DFT results

r2SCAN gives Cd1 Ru1 Y4 (space group #216) a shear modulus μ of 25.9 GPa, a tensile modulus of 68.0 GPa, a Poisson's coefficient ν of 0.31, a mass per unit volume of 5.98 g/cc, a bulk modulus of 60.9 GPa and an AU of 0.00.
r²SCAN with HSE06 band edges predicts that N on O's site in WSb2O6 (space group P-1) (site 2i at 0.02 0.74 0.94) has a (3+/2+) triple donor level below the conduction band of 2.08 eV.
r²SCAN+U gives Mg30NiTiO32 (space group P4/mmm) a magnitude of the Ti quadrupole coupling constant of 4.34 MHz and a frequency of the uppermost Ti NQR line of 0.930 MHz.
HSE06 gives Fr2TlYBr6 (space group Fm-3m) a calculated minimum vertical gap between the valence and conduction bands of 4.42 eV, a calculated band gap with SOC of 4.17 eV and a calculated smallest direct gap including spin–orbit coupling (SOC) of 4.17 eV.
MACE-MPA-0 (machine-learned potential) gives Sc4PdNi3 (space group R-3m) (-3% biaxial strain in the (0001) plane) a volume per atom of 16.1 Å³/atom.
r²SCAN+rVV10 gives CaZn₂P₂(0001) on top of TiS₂(0001) a W_sep of 0.56 J m⁻², a minimum interfacial distance of 2.64 Å and an interface dipole (ID) of -1.35 eV.
r2SCAN predicts that Bi1 K1 Mo2 O8 (space group #164) has an electron effective mass m* of 1.70 m0.
r2SCAN gives Ir3 Zn22 (space group #12) a density of states at the Fermi energy including spin-orbit interaction of 0.27 per eV per atom and a cohesive energy with SOC of 2.24 eV atom⁻¹.
vdW-DF3-opt2 predicts that a (100) slab of Ga1 In5 Y6 (space group #65) (7.8 Å film) (remark: doubtful: it includes the strain energy of another functional's geometry) has an E_surf of 1.10 J m⁻².
HSE06+D3 predicts that Cs6 Sb2 Se7 (space group #4) has a formation energy from the elements of -1.06 eV atom⁻¹.
r2SCAN predicts that ordered Mg₀.₇₅Zn₀.₂₅Rh (space group #166) has a plasma frequency of 6.11 eV, a root-mean-square Fermi velocity of 6.68 ×10⁵ m/s, a resistivity–mean free path product (ρλ) of 9.16 ×10⁻¹⁶ Ω m², a lowest plasma frequency ωp of 5.87 eV, a maximum plasma energy ħω_p of 6.22 eV and a product of bulk resistivity and mean free path (ρ0λ) along the optimal axis of 8.89 ×10⁻¹⁶ Ω m².
r²SCAN+rVV10 gives Cl6 In1 Na1 Tl2 (space group #14) a Vzz(Na) of -0.11 ×10²¹ V/m², an EFG asymmetry parameter η at the Na site of 0.12, a magnitude of the Na quadrupole coupling constant of 0.275 MHz, a frequency of the uppermost Na NQR line of 0.138 MHz, a Vzz(Tl) of -3.54 ×10²¹ V/m² and an EFG asymmetry parameter η at the Tl site of 0.93.
r²SCAN+rVV10 gives C40H24S2 (space group P-1) an electron density-of-states effective mass of 2.2 m0, a Nc at 300 K of 7.9e+19 cm^-3, a ΔE to next CB of 1.71 eV, a hole effective mass of 1.9 m0, a hole density-of-states effective mass of 5.6 m0 and a Nv at 300 K of 3.3e+20 cm^-3.
SevenNet-0 (machine-learned potential) gives AuCu5Sn6 (space group P-3m1) a compression modulus of 77 GPa.
HSE06+BSE predicts that ordered Sc₀.₅Ga₀.₅N (space group #160) (on the lattice of ScAlN2) (remark: doubtful: the k-mesh, or the interpolation on it, may be too coarse) has a binding energy Eb of the lowest-energy direct exciton of 0.257 eV and an energy of the lowest optically active exciton of 3.340 eV.
HSE06 predicts that Ag6 Ca1 Ge2 (space group #123) (-2% biaxial strain in the (001) plane) has a volume per atom of 19.1 Å³/atom.